Computed values

1. Au3In in which gallium replaces 1 of 6 indium atoms: r2SCAN relative volume change upon formation from the pure elements -6.19 %, formation enthalpy -0.123 eV/atom, ΔE vs. competing phases 0.013 eV/atom
2. Ti2Pd2Cu2GaAl in P-4m2, tetragonal: r2SCAN energy above the convex hull 19 meV atom⁻¹, atomisation energy per atom 4.50 eV per atom, density of states at the Fermi level 0.44 per eV per atom, bare electronic specific heat coefficient γ 8.32 mJ/(mol K²), mass density 7.79 g/cc
3. Ca2AgSn5 in I-42m, tetragonal: r2SCAN energy above the convex hull 87 meV atom⁻¹, atomisation energy per atom 3.25 eV per atom, density of states at the Fermi level 0.45 per eV per atom, bare electronic specific heat coefficient γ 8.40 mJ/(mol K²), mass density 6.21 g/cc, formation energy E_f calculated with spin–orbit coupling (SOC) -0.330 eV per atom
4. Sc2Pt3Zn2 in C2/m, monoclinic: r2SCAN energy above the convex hull 49 meV atom⁻¹, atomisation energy per atom 4.99 eV per atom, density of states at the Fermi level 0.41 per eV per atom, bare electronic specific heat coefficient γ 6.79 mJ/(mol K²), mass density 11.37 g/cc, formation energy E_f calculated with spin–orbit coupling (SOC) -0.960 eV per atom